r²SCAN run on rhombohedral Na4Pu3AsS8 (space group R-3m) finished: ΔE_f = -1.59 eV/atom
r2SCAN+U run on Ca3Ni3(AsO4)4 (space group P21/c) finished: energy above the convex hull = 31 meV per atom, density = 4.12 g/cm^3
r2SCAN+rVV10 run on trigonal Zr3TeCl7 (space group P3m1) finished: electric field gradient V_zz at Zr = -2.55 ×10²¹ V/m², asymmetry parameter of the electric field gradient at Zr = 0.17, modulus of the zirconium nuclear quadrupole coupling e²Qq/h = 10.8 MHz, highest Zr NQR frequency = 3.23 MHz, electric field gradient V_zz at Te = 3.56 ×10²¹ V/m², asymmetry parameter of the electric field gradient at Te = 0.04
r²SCAN run on monoclinic NiAsO2 (space group P2/c), (100) face, terminated by a half layer of As over O finished: atom-projected moment m of the Ni atoms closest to the surface = 1.60 μ_B
r²SCAN run on triclinic Tl2AgGa3Al4S12 (space group P1) finished: density = 3.87 g/cm^3, signed distance to the hull of all other phases (positive above) = 24 meV per atom, cohesive energy E_c = 3.93 eV/atom
r²SCAN run on orthorhombic Ce4RuPt3 (space group Pmm2) finished: free-carrier plasma frequency = 3.21 eV, v_F,rms = 2.34 ×10⁵ m/s, ρ_0 × λ = 15.1 ×10⁻¹⁶ Ω m², minimum plasma frequency = 2.68 eV, largest intraband plasma frequency = 3.60 eV, figure of merit ρλ along the optimal transport axis = 12.4 ×10⁻¹⁶ Ω m²
SevenNet-0 (machine-learned potential) run on monoclinic K2HfF4BrCl (space group Cm), at 1.5 GPa finished: average volume per atom = 21.0 Å³/atom
r²SCAN run on Y3Al5O12, Ni migration by the interstitial mechanism, garnet, charge +2, unpaired electrons: 2 (remark: this method missed its lab check) finished: migration barrier in all three dimensions = 0.80 eV
r²SCAN run on trigonal YbCrPoO6 (space group P-31c) finished: electric field gradient V_zz at O = 9.94 ×10²¹ V/m², asymmetry parameter of the electric field gradient at O = 0.81, modulus of the oxygen nuclear quadrupole coupling e²Qq/h = 6.16 MHz, highest O NQR frequency = 1.68 MHz
r²SCAN run on hexagonal IrAl3 (space group P63/mmc), (0001) face finished: E_surf = 1.52 J/m²
r2SCAN+U run on monoclinic CoAl4B2O10 (space group P21/c) finished: average on-site force constant of Co = 254 N/m, average on-site force constant of Al = 329 N/m, average on-site force constant of B = 492 N/m, average on-site force constant of O = 336 N/m
r²SCAN run on tetragonal LaPdGaN (space group P4/nmm) finished: perceptual lightness L* = 60, colour parameter a* = -1, CIE b* = 1, CIELAB chroma = 2